Calculated properties

Task: estimate the DFT (r2SCAN) result for RbPuP2S7 (P21/c).
Answer: magnitude of the spin contribution to the plutonium magnetic moment in the presence of SOC 4.63 Bohr magnetons and total spin moment (SOC included) 4.86 μB per formula unit

Task: estimate the r2SCAN+rVV10 result for monoclinic Rb2Cu2USe4 (C2/m).
Answer: magnitude of the spin contribution to the uranium magnetic moment in the presence of SOC 1.90 Bohr magnetons

Q: What does r2SCAN+rVV10 give for monoclinic ScPaBr6 (C2/m)?
A: The magnitude of the spin contribution to the scandium magnetic moment in the presence of SOC is 0.38 Bohr magnetons and the magnitude of the spin contribution to the protactinium magnetic moment in the presence of SOC is 1.19 Bohr magnetons.

Q: What does r2SCAN+rVV10 give for monoclinic Na2MnNpTe4 (P2/m)?
A: The magnitude of the spin contribution to the manganese magnetic moment in the presence of SOC is 4.41 Bohr magnetons, the magnitude of the spin contribution to the neptunium magnetic moment in the presence of SOC is 3.35 Bohr magnetons and the total spin moment (SOC included) is 7.90 μB per formula unit.

Q: What does r2SCAN+U+rVV10 give for trigonal nickel hexachlorostannate (NiSnCl6) (P-31c)?
A: The magnitude of the spin contribution to the nickel magnetic moment in the presence of SOC is 1.67 Bohr magnetons.

Task: estimate the DFT (r2SCAN) result for tetragonal Hf5VSi4 (P4/m).
Answer: magnitude of the spin contribution to the vanadium magnetic moment in the presence of SOC 1.44 Bohr magnetons

Q: What does DFT (r2SCAN) give for Fe2PtGa (F-43m)?
A: The magnitude of the spin contribution to the platinum magnetic moment in the presence of SOC is 0.25 Bohr magnetons and the total spin moment (SOC included) is 5.55 μB per formula unit.

Task: estimate the DFT (r2SCAN) result for orthorhombic NaCrPu2N4 (Cmcm).
Answer: magnitude of the spin contribution to the chromium magnetic moment in the presence of SOC 1.87 Bohr magnetons, magnitude of the spin contribution to the plutonium magnetic moment in the presence of SOC 3.69 Bohr magnetons, magnitude of the spin contribution to the nitrogen magnetic moment in the presence of SOC 0.20 Bohr magnetons and total spin moment (SOC included) 10.67 μB per formula unit